When Hg₃TeS₂ in C2 is calculated with DFT-r2SCAN, the volume of the unit cell (Z = 4) is 690.0 Å³ and the volume per atom is 28.75 Å³.
We ran DFT-r2SCAN on La2BN3 in P21/c and found that its unit cell volume is 348.7 Å³ and its number of formula units Z is 4.
We ran PET-OMat-S (machine-learned potential) on Cd4P6ICl in C2 and found that its volume of the unit cell is 578.8 Å³ and its number of formula units Z is 2.
When La₁₂Ga₃Al in P4/mmm is calculated with HSE12+SOC, the unit cell volume is 496.8 Å³, the number of atoms in the cell is 16 and the volume per atom is 31.05 Å³.
We ran rev-vdW-DF2 on HfZrSnS₆ in R3̄ and found that its conventional cell volume (hexagonal axes) is 1222 Å³ and its number of formula units Z is 6.
When ZrNb2CN2 in P3m1 is calculated with DFT-PBEsol, the volume of the unit cell is 66.87 Å³ and the number of atoms in the cell is 6.
We ran DFT-HSE06 on ScAl in P21/m and found that its unit cell volume is 80.97 Å³ and its number of formula units Z is 2.
We ran DFT-PBEsol on Al3InPAs3 in Cm and found that its unit cell volume is 297.9 Å³ and its number of atoms in the cell is 16.